{"formula": "Ba₄CeMn₃O₁₂", "sg": "R3̄m, #166", "xc": "r2SCAN+U", "hole effective mass mh* in the (001) plane [mₑ]": 2.2, "c-axis hole effective mass [mₑ]": 4.0}
{"formula": "SnVO₄", "sg": "Cmmm, #65", "xc": "r2SCAN+U", "electron occupation of the 5s subshell per tin atom": 0.6, "Sn 5s-band center vs. VBM (occupied states) [eV]": -7.53, "electron occupation of the 5p subshell per tin atom": 0.8, "Sn 5p-band center vs. VBM (occupied states) [eV]": -5.07, "electron occupation of the 3d subshell per vanadium atom": 2.9, "V 3d-band center vs. VBM (occupied states) [eV]": -3.16}
{"formula": "KGaSb₄", "sg": "Pnma, #62", "xc": "HSE06", "calculated E_gap [eV]": 0.80}
{"formula": "PdNiAuIn", "sg": "Pmmm, #47", "case": "-1% biaxial strain in the (001) plane", "xc": "PBEsol", "remark": "without LO-TO splitting", "maximum zone-center phonon frequency (no LO-TO splitting) [cm^-1]": 210}
{"formula": "PtAuAgZn", "sg": "P4mm, #99", "xc": "PBEsol", "average volume per atom [Å^3/atom]": 15.4}
{"formula": "La₂CuZnAl₆", "sg": "P4mm, #99", "xc": "r2SCAN", "ε2^inter(0.5 eV)": 73, "ε2^inter(0.75 eV)": 53, "ε2^inter(1 eV)": 43, "ε2^inter(1.25 eV)": 35, "ε2^inter(1.5 eV)": 27, "ε2^inter(2 eV)": 29}
{"formula": "MgHfN₂", "sg": "Pnma, #62", "xc": "r2SCAN", "total magnetic moment per atom [Bohr magnetons per atom]": 0.00}
{"formula": "CaZnCoF₆", "sg": "P3̄1c, #163", "xc": "r2SCAN+U shifted to the HSE06 gap", "refractive index n (λ → ∞)": 1.48, "ε∞": 2.19, "index of refraction n for 589 nm light": 1.49, "Δn (long-wavelength limit)": 0.020, "birefringence value (Δn) at λ = 589 nm": 0.021, "Abbe number": 82}